{"formula": "Mg2AgIn", "sg": "P4/mmm, tetragonal", "xc": "r2SCAN", "N(E_F) [per eV per atom]": 0.31}
{"formula": "Y3GeC", "sg": "Pnma, orthorhombic", "xc": "r2SCAN", "N(E_F) [per eV per atom]": 0.45}
{"formula": "Mg8Au2Ga", "sg": "Immm", "xc": "r2SCAN", "N(E_F) [per eV per atom]": 0.28}
{"formula": "InHf4N2S", "sg": "P-6m2", "xc": "r2SCAN", "N(E_F) [per eV per atom]": 0.30}
{"formula": "MnZnAl2", "sg": "I-4m2, tetragonal", "xc": "r2SCAN", "N(E_F) [per eV per atom]": 0.27}
{"formula": "Sc3Pt3CuGe2", "sg": "P-62m, hexagonal", "xc": "r2SCAN", "N(E_F) [per eV per atom]": 0.43}
{"formula": "Zr2Pd9Zn", "sg": "P4/mmm, tetragonal", "xc": "r2SCAN", "N(E_F) [per eV per atom]": 0.42}
{"formula": "Ce2Ir3Cu", "sg": "R-3m, rhombohedral", "xc": "r2SCAN", "N(E_F) [per eV per atom]": 1.08}
{"formula": "TiTaSb", "sg": "I4/mmm, tetragonal", "xc": "r2SCAN", "N(E_F) [per eV per atom]": 0.54}
{"formula": "Ba2SnSbTe5", "sg": "Cmc21", "xc": "r²SCAN+rVV10", "N(E_F) [per eV per atom]": 0.24}
{"formula": "Sc4PI5", "sg": "C2/m, monoclinic", "xc": "r²SCAN+rVV10", "N(E_F) [per eV per atom]": 0.33}
{"formula": "Sr3Pd4In4", "sg": "I-43m", "xc": "r2SCAN", "N(E_F) [per eV per atom]": 0.26}
{"formula": "Ca3Ni2Zn2As4", "sg": "P-3m1, trigonal", "xc": "r2SCAN", "N(E_F) [per eV per atom]": 0.37}
{"formula": "Ca6Ag5Ga", "sg": "Cmmm, orthorhombic", "xc": "r2SCAN", "N(E_F) [per eV per atom]": 0.65}
{"formula": "Ca6RhSb2", "sg": "P-62m, hexagonal", "xc": "r²SCAN+rVV10", "N(E_F) [per eV per atom]": 0.30}
{"formula": "Hf3Cu4Sn4", "sg": "I-42m", "xc": "r2SCAN", "N(E_F) [per eV per atom]": 0.035}
{"formula": "Ba2GaN", "sg": "Pnma, orthorhombic", "xc": "r²SCAN+rVV10", "N(E_F) [per eV per atom]": 0.37}
{"formula": "Sc2MgGaN", "sg": "P4/mmm", "xc": "r2SCAN", "N(E_F) [per eV per atom]": 0.076}
{"formula": "VPt4Zn3", "sg": "P4/mmm, tetragonal", "xc": "r2SCAN", "N(E_F) [per eV per atom]": 0.35}
{"formula": "Ca8PtZn2", "sg": "C2/m, monoclinic", "xc": "r2SCAN", "N(E_F) [per eV per atom]": 1.05}
{"formula": "Ca5Ag2", "sg": "C2/c, monoclinic", "xc": "r2SCAN", "N(E_F) [per eV per atom]": 0.82}
{"formula": "Sr2AgIn3Sn4", "sg": "P-4m2, tetragonal", "xc": "r2SCAN", "N(E_F) [per eV per atom]": 0.28}
{"formula": "YIrB4", "sg": "Pbam, orthorhombic", "xc": "r2SCAN", "N(E_F) [per eV per atom]": 0.18}
{"formula": "La3Co2In3", "sg": "C2/m, monoclinic", "xc": "r2SCAN", "N(E_F) [per eV per atom]": 0.51}
{"formula": "TbB4 (terbium tetraboride)", "sg": "P4/mbm, tetragonal", "xc": "r2SCAN", "N(E_F) [per eV per atom]": 0.091}
{"formula": "Y3Sc", "sg": "Pmm2, orthorhombic", "xc": "r2SCAN", "N(E_F) [per eV per atom]": 0.89}
{"formula": "B6C", "sg": "R-3m, rhombohedral", "xc": "r2SCAN", "N(E_F) [per eV per atom]": 0.084}
{"formula": "cubic Laves phase SrRh2", "xc": "r2SCAN", "N(E_F) [per eV per atom]": 0.78}
{"formula": "Ba3Ga4", "sg": "Immm, orthorhombic", "xc": "r2SCAN", "N(E_F) [per eV per atom]": 0.82}
{"formula": "La2RuRh4B4", "sg": "Fmmm, orthorhombic", "xc": "r2SCAN", "N(E_F) [per eV per atom]": 0.15}
{"formula": "La3In4Ga2", "sg": "C2/m, monoclinic", "xc": "r2SCAN", "N(E_F) [per eV per atom]": 0.52}
{"formula": "TiNbAl2", "sg": "I-4m2, tetragonal", "xc": "r2SCAN", "N(E_F) [per eV per atom]": 0.66}